DFT results

We ran DFT (PBEsol) on Cu3In2Sb3Sn (Cm) (+3% strain along [010], no Poisson relaxation) (remark: doubtful) and found that its density of states within about 0.2 eV of the Fermi level is 0.463 states/eV per atom and its energy relative to the unstrained cell is 4.855 meV/atom.
We ran r2SCAN meta-GGA on LiCa2Pt4Si3 (P-4m2) and found that its field gradient Vzz (Li) is 0.08 ×10²¹ V/m², its field gradient's asymmetry (Li) is 0.00, its quadrupole coupling size (Li) is 0.082 MHz, its highest NQR line (Li) is 0.041 MHz, its field gradient Vzz (Ca) is -1.07 ×10²¹ V/m² and its field gradient's asymmetry (Ca) is 0.95.
We ran HSE06 with spin–orbit coupling on free holes in AgAs2LaZn (P3m1) and found that its Seebeck coefficient at 900 K (doping 1e+18 per cm³) is 285 μV/K, its Seebeck coefficient at 900 K (doping 1e+19 per cm³) is 357 μV/K, its Seebeck coefficient at 900 K (doping 1e+20 per cm³) is 204 μV/K and its Seebeck coefficient at 900 K (doping 1e+21 per cm³) is 99 μV/K.
When Ag3Ga2Se6Tl (I-4) is calculated with DFT (PBEsol), the elastic constant C44 is 21.34 GPa, the Poisson's ratio (Hill average) is 0.368, the longitudinal speed of sound in a polycrystal is 3.554 km/s, the transverse speed of sound in a polycrystal is 1.625 km/s and the elastic Debye temperature is 185.0 K.
We ran r2SCAN+rVV10 on C12H14N2O7S (P-1) and found that its electrons per atom (filled shells, C 2p) is 2.6, its band centre from the valence band top (filled shells, C 2p) is -5.53 eV, its electrons per atom (filled shells, H 1s) is 0.5, its band centre from the valence band top (filled shells, H 1s) is -7.09 eV, its electrons per atom (filled shells, O 2p) is 4.8 and its band centre from the valence band top (filled shells, O 2p) is -4.40 eV.
We ran r2SCAN+rVV10 with HSE06 band edges on iodine-site fluorine in I7Nb3Te (P3m1) (crystallographic site 3d, (x, y, z) = (0.83, 0.17, 0.74)) and found that its zero phonon line (electron capture at charge +1) is 0.91 eV, its relaxation energy (electron capture at charge +1) is 0.22 eV, its mean phonon energy (electron capture at charge +1) is 25 meV and its emission peak if radiative (electron capture at charge +1) is 0.69 eV.
We ran r2SCAN meta-GGA on Ge5Sn (Imm2) ((010) plane strained biaxially by +1.5%) and found that its lowest optical phonon at the zone centre (negative if imaginary) is 67.83 cm⁻¹.
We ran HSE06 hybrid DFT on the Ge 3d5/2 core level of monoclinic Cu2GeS3 and found that its binding energy from the valence band top is 30.30 eV.